First-principles data

DFT-r2SCAN run on SnTi2MgO6 (R-3) finished: net moment per formula unit = 0.00 μB
DFT-PBEsol run on SnBi2FeO6 (Cm) (remark: not the ground state) finished: total spin moment per formula unit = 4.08 μB
DFT-r2SCAN run on SrCaCuO2Cl2 (I4mm) finished: net magnetic moment per formula unit = 0.00 μB
DFT-r2SCAN run on Sr3Na2 (P63/mmc) finished: total magnetic moment = 0.00 μB per formula unit
r2SCAN+U run on V3HfO6 (P1) (remark: the magnetic order is undecided) finished: magnetic moment = 0.00 μB per formula unit
DFT-HSE06 run on HoS (Fm-3m) (remark: 4f moments left out) finished: net magnetic moment per formula unit = 0.00 μB
BEEF-vdW run on ZnFe6Ge (P4/mmm) (remark: another spin order may be lower) finished: net magnetic moment = 14.01 μB per formula unit
DFT-PBEsol run on Os2GaO6 (P42/mnm) finished: net magnetic moment per formula unit = 0.00 μB
r2SCANh run on A15 PbNb3 finished: net magnetic moment = 0.7 μB per formula unit
DFT-r2SCAN run on Au7P10I (P-62m) finished: magnetic moment = 0.00 μB/formula unit
DFT-HSE06 run on Ga3FeMg2 (Cmcm) finished: net magnetic moment per formula unit = 2.61 μB
r2SCAN+rVV10 run on Sc2GeTe4 (P2/m) finished: net magnetic moment = 0.00 μB per formula unit